Computed values

At the PET-OMat-S (machine-learned potential) level, ordered Ni2CuIn0.5Ga0.5 (I4/mmm, tetragonal) shows an elastic modulus C44 of 96.72 GPa, a Poisson's ratio νH in the Hill approximation of 0.308, a longitudinal wave velocity of the polycrystalline aggregate of 5.215 km s⁻¹, a transverse sound velocity vt of the polycrystalline aggregate of 2.746 km s⁻¹ and a θD from elastic constants of 393.6 K.
At the SevenNet-0 (machine-learned potential) level, Y6In2CN (P4/mmm, tetragonal) shows an elastic modulus C44 of 27.46 GPa, a Poisson's ratio νH in the Hill approximation of 0.305, a longitudinal wave velocity of the polycrystalline aggregate of 4.577 km s⁻¹, a transverse sound velocity vt of the polycrystalline aggregate of 2.424 km s⁻¹ and a θD from elastic constants of 282.0 K.
At the PET-OMAD-S (machine-learned potential) level, La2TiN2S2 (I4/mmm, tetragonal) shows an elastic modulus C44 of 28.18 GPa, a Poisson's ratio νH in the Hill approximation of 0.292, a longitudinal wave velocity of the polycrystalline aggregate of 5.066 km s⁻¹, a transverse sound velocity vt of the polycrystalline aggregate of 2.745 km s⁻¹ and a θD from elastic constants of 353.4 K.
According to PET-OMAD-S (machine-learned potential), RbZnScBr6 (rubidium zinc scandium bromide) (P312, trigonal) has an elastic modulus C44 of 6.16 GPa, a Poisson's ratio νH in the Hill approximation of 0.295, a longitudinal wave velocity of the polycrystalline aggregate of 2.619 km s⁻¹, a transverse sound velocity vt of the polycrystalline aggregate of 1.411 km s⁻¹ and a θD from elastic constants of 145.3 K.
According to MACE-MPA-0 (machine-learned potential), Ca3Ir2O6 (calcium iridium oxide) (R-3c, rhombohedral) has an elastic modulus C44 of 21.59 GPa, a Poisson's ratio νH in the Hill approximation of 0.394, a longitudinal wave velocity of the polycrystalline aggregate of 3.938 km s⁻¹, a transverse sound velocity vt of the polycrystalline aggregate of 1.650 km s⁻¹ and a θD from elastic constants of 237.8 K.
At the PET-MAD-S 1.6 (machine-learned potential) level, YMgPd6 (P4/mmm) shows an elastic modulus C44 of 66.20 GPa, a Poisson's ratio νH in the Hill approximation of 0.335, a longitudinal wave velocity of the polycrystalline aggregate of 4.404 km s⁻¹, a transverse sound velocity vt of the polycrystalline aggregate of 2.195 km s⁻¹ and a θD from elastic constants of 289.6 K.
According to PET-OMat-S (machine-learned potential), intermetallic ScRhSnAl4 (P4/mmm, tetragonal) (keeping the ScRhGaAl4 lattice) has an elastic modulus C44 of 45.84 GPa, a Poisson's ratio νH in the Hill approximation of 0.305, a longitudinal wave velocity of the polycrystalline aggregate of 6.138 km s⁻¹, a transverse sound velocity vt of the polycrystalline aggregate of 3.252 km s⁻¹ and a θD from elastic constants of 420.4 K.
At the SevenNet-0 (machine-learned potential) level, intermetallic Hf4FeGa (P4/mcc, tetragonal) shows an elastic modulus C44 of 22.75 GPa, a Poisson's ratio νH in the Hill approximation of 0.396, a longitudinal wave velocity of the polycrystalline aggregate of 3.531 km s⁻¹, a transverse sound velocity vt of the polycrystalline aggregate of 1.467 km s⁻¹ and a θD from elastic constants of 184.4 K.